{"compound": "NaNiO", "space_group": "I4/mmm", "method": "r2SCAN", "volume of the unit cell [Å³]": 346.8, "number of atoms in the cell": 24}
{"compound": "NbNi", "space_group": "Cmcm", "method": "r2SCAN", "volume of the unit cell (Z = 4) [Å³]": 115.3, "volume per atom [Å³]": 14.41}